Ni2CoMgB [P4/mmm] by hybrid DFT (HSE06) (remark: without LO-TO splitting) => ω_max(Γ) 642 cm-1